crystal	symmetry	system	method	remark	energy of cleavage [J/m²]
Au₂SO₄ (aurous sulfate)	Fddd, No. 70	2D sheet, 4L	PBE+D3(BJ)	-	0.33
α-stannous oxide	-	2D sheet, 3L	PBE+D3(BJ)	-	0.58
NiClI	R3m, No. 160	2D sheet, 2L	PBE+D3(BJ)	-	0.33
Bi₂Te₂S	R-3m, No. 166	2D sheet, 2L	MACE-MPA-0+D3(BJ) (machine-learned potential)	-	0.42
NbO₂ (niobium(IV) oxide)	P6₃/mmc, No. 194	2D sheet, 2L	PBE+D3(BJ)	-	0.50
Sn₃S₂Se₄	C2/m, No. 12	2D sheet, 1-layer slab	PBE+D3(BJ)	-	0.34
ordered GaTe₀.₅Se₀.₅	R3m, No. 160	2D sheet, 2L	PET-OMat-S+D3(BJ) (machine-learned potential)	-	0.31
BiSbSe2Te	C2/m	sheet, 2 layers	MACE-MPA-0+D3(BJ) (machine-learned potential)	-	0.39
BiSbTe3	R3m	sheet, 3 layers	r2SCAN+rVV10	doubtful: it includes the strain energy of another functional's geometry	0.27
Ga2SeS	R3m	sheet, 2 layers	SevenNet-0+D3(BJ) (machine-learned potential)	-	0.31
YBr	P-3m1	sheet, 3 layers	rVV10	-	0.30
WSSe	R3m	sheet, 2 layers	PET-OMAD-S+D3(BJ) (machine-learned potential)	-	0.97
beta-indium(II) selenide	-	2D sheet, 2L	PBE+D4	-	0.31
1T-TiTe2	P-3m1	sheet, 1 layer	LDA	-	0.44
In₂SbBi	P4mm, No. 99	2D sheet, 1-layer slab	PBE+D3(BJ)	-	0.85
InSbSeTe₂	R3m, No. 160	2D sheet, 1-layer slab	PET-OMAD-S+D3(BJ) (machine-learned potential)	-	0.73